| compound | symmetry | functional | result | measured |
|---|---|---|---|---|
| tetragonal lanthanum rhodium palladium phosphide (LaRhPdP₂) | P4/nmm | DFT-r2SCAN | shear modulus 66.6 GPa; Young's modulus 173 GPa; Poisson ratio 0.30; density 7.80 g/cm³; hydrostatic bulk modulus 146 GPa; universal anisotropy index 0.12 | - |
| Sc5GeS5 | C2/m | DFT-r2SCAN | shear modulus 58 GPa; Young's modulus 142 GPa | - |
| Sr3Ag2Fe2O5S2 | I4/mmm | DFT-r2SCAN | shear modulus 47.9 GPa; Young's modulus 123 GPa; Poisson ratio 0.29; density 5.64 g/cm³; hydrostatic bulk modulus 93.0 GPa; universal anisotropy index 0.73 | - |
| Y2In5Ge | Pmmm | DFT-r2SCAN | shear modulus 23.0 GPa; Young's modulus 61.4 GPa; Poisson ratio 0.34; density 7.18 g/cm³; hydrostatic bulk modulus 62.5 GPa; universal anisotropy index 0.28 | - |
| MgHfBr6 | P-31c | r2SCAN+rVV10 | shear modulus 10 GPa; Young's modulus 25 GPa | - |
| monoclinic Pb₄O(PO₄)₂ | P2₁/c | DFT-r2SCAN | shear modulus 22.4 GPa; Young's modulus 54.8 GPa; Poisson ratio 0.23; density 7.14 g/cm³; hydrostatic bulk modulus 32.2 GPa; universal anisotropy index 0.73 | - |
| orthorhombic iron aluminum silicide (Fe₃Al₂Si₄) | Cmcm | DFT-r2SCAN | shear modulus 125 GPa; Young's modulus 307 GPa; Poisson ratio 0.23; density 5.06 g/cm³; hydrostatic bulk modulus 190 GPa; universal anisotropy index 0.10 | - |
| orthorhombic strontium gallium nitride (Sr₃Ga₂N₄) | Pnna | DFT-r2SCAN | shear modulus 44.3 GPa; Young's modulus 114 GPa; Poisson ratio 0.29; density 5.24 g/cm³; hydrostatic bulk modulus 88.2 GPa; universal anisotropy index 0.37 | density = 5.204 g/cm³ (orthorhombic, X-ray density) |
| trigonal BiGaSbO₆ | P-31c | DFT-r2SCAN | shear modulus 80.6 GPa; Young's modulus 207 GPa; Poisson ratio 0.28; density 7.46 g/cm³; hydrostatic bulk modulus 157 GPa; universal anisotropy index 0.39 | - |
| tetragonal YNiBC | P4/nmm | DFT-r2SCAN | shear modulus 94.2 GPa; Young's modulus 238 GPa; Poisson ratio 0.27; density 5.88 g/cm³; hydrostatic bulk modulus 169 GPa; universal anisotropy index 0.21 | - |
| orthorhombic LaInSnBi intermetallic | Pmmm | r2SCAN+rVV10 | shear modulus 27.2 GPa; Young's modulus 70.7 GPa; Poisson ratio 0.30; density 8.53 g/cm³; hydrostatic bulk modulus 57.9 GPa; universal anisotropy index 0.44 | - |
| monoclinic magnesium nickel tantalum oxide (Mg₂NiTa₂O₈) | C2/c | r2SCAN+U | shear modulus 74 GPa; Young's modulus 193 GPa | - |
| orthorhombic LaSbTe | Pnma | r2SCAN+rVV10 | shear modulus 36 GPa; Young's modulus 89 GPa | - |
| orthorhombic barium nickel phosphide (BaNi₂P₄) | Cccm | DFT-PBEsol | shear modulus 58 GPa; Young's modulus 147 GPa | - |
| tetragonal molybdenum silicide (Mo₂Si) | I4/mcm | DFT-r2SCAN | shear modulus 129 GPa; Young's modulus 332 GPa | - |
| orthorhombic scandium rhodium arsenide (Sc₃Rh₄As₄) | Immm | DFT-r2SCAN | shear modulus 68.9 GPa; Young's modulus 180 GPa; Poisson ratio 0.31; density 7.77 g/cm³; hydrostatic bulk modulus 158 GPa; universal anisotropy index 0.17 | - |
| tetragonal AgCuAsO₄ | I-4 | DFT-r2SCAN | shear modulus 27.5 GPa; Young's modulus 72.8 GPa; Poisson ratio 0.32; density 5.45 g/cm³; hydrostatic bulk modulus 48.2 GPa; universal anisotropy index 2.2 | - |
| tetragonal yttrium iron phosphide (YFe₂P₂) | I4/mmm | DFT-r2SCAN | shear modulus 113 GPa; Young's modulus 251 GPa; Poisson ratio 0.11; density 6.27 g/cm³; hydrostatic bulk modulus 105 GPa; universal anisotropy index 0.37 | - |
| ternary skutterudite Rh₂Ge₃S₃ | - | DFT-r2SCAN | shear modulus 76.5 GPa; Young's modulus 190 GPa; Poisson ratio 0.24; density 6.00 g/cm³; hydrostatic bulk modulus 122 GPa; universal anisotropy index 0.02 | RhGe1.5S1.5 (alloy, skutterudite-type, ordered anions, R-3): density = 6.09 g/cm³ (298 K, X-ray density) |
| Mg5Hf | P4/mmm | DFT-r2SCAN | shear modulus 33.0 GPa; Young's modulus 81.0 GPa; Poisson ratio 0.23; density 3.77 g/cm³; hydrostatic bulk modulus 49.1 GPa; universal anisotropy index 2.3 | - |
| orthorhombic mercury zinc oxide (HgZn₂O₃) | Fdd2 | DFT-r2SCAN | shear modulus 24.3 GPa; Young's modulus 68.6 GPa; Poisson ratio 0.41; density 7.81 g/cm³; hydrostatic bulk modulus 126 GPa; universal anisotropy index 1.6 | - |
| monoclinic strontium palladium phosphide (Sr₅PdP) | P2₁/m | r2SCAN+rVV10 | shear modulus 10.2 GPa; Young's modulus 25.5 GPa; Poisson ratio 0.26; density 3.43 g/cm³; hydrostatic bulk modulus 16.5 GPa; universal anisotropy index 1.1 | - |
| orthorhombic lutetium monosilicide | Cmcm | DFT-r2SCAN | shear modulus 74.5 GPa; Young's modulus 180 GPa; Poisson ratio 0.21; density 8.50 g/cm³; hydrostatic bulk modulus 102 GPa; universal anisotropy index 0.55 | density = 8.461 g/cm³ (X-ray) |
| tetragonal Sc₂Mn₂Ge₂C | I4/mmm | DFT-r2SCAN | shear modulus 67.2 GPa; Young's modulus 164 GPa; Poisson ratio 0.22; density 5.40 g/cm³; hydrostatic bulk modulus 97.2 GPa; universal anisotropy index 0.50 | - |
| monoclinic barium platinum sulfide (Ba₆PtS₅) | C2/m | r2SCAN+rVV10 | shear modulus 25.6 GPa; Young's modulus 64.8 GPa; Poisson ratio 0.26; density 5.02 g/cm³; hydrostatic bulk modulus 45.9 GPa; universal anisotropy index 1.0 | - |
| monoclinic Ba₇B₄S₁₃ | C2/c | r2SCAN+rVV10 | shear modulus 21.3 GPa; Young's modulus 53.8 GPa; Poisson ratio 0.26; density 3.84 g/cm³; hydrostatic bulk modulus 38.0 GPa; universal anisotropy index 0.13 | - |
| orthorhombic BaCa₆Mg₆ intermetallic | Immm | DFT-r2SCAN | shear modulus 12.2 GPa; Young's modulus 31.2 GPa; Poisson ratio 0.28; density 1.95 g/cm³; hydrostatic bulk modulus 23.7 GPa; universal anisotropy index 0.53 | - |
| hexagonal LaPt₃Zn₂ intermetallic | P6/mmm | DFT-r2SCAN | shear modulus 72.0 GPa; Young's modulus 187 GPa; Poisson ratio 0.30; density 13.2 g/cm³; hydrostatic bulk modulus 154 GPa; universal anisotropy index 0.12 | - |
| Nb3Ir4Al2Sb3 | P-43m | r2SCAN+rVV10 | shear modulus 75 GPa; Young's modulus 199 GPa | - |
| tetragonal zirconium aluminum silicide (ZrAl₂Si) | I-4m2 | DFT-r2SCAN | shear modulus 91 GPa; Young's modulus 216 GPa | - |
| tetragonal titanium niobium telluride (Ti₂NbTe) | P4/mmm | DFT-r2SCAN | shear modulus 68.6 GPa; Young's modulus 176 GPa; Poisson ratio 0.28; density 7.19 g/cm³; hydrostatic bulk modulus 133 GPa; universal anisotropy index 0.24 | - |
| C14 Laves phase LuOs₂ | - | DFT-r2SCAN | shear modulus 59.2 GPa; Young's modulus 164 GPa; Poisson ratio 0.39; density 17.8 g/cm³; hydrostatic bulk modulus 239 GPa; universal anisotropy index 0.04 | - |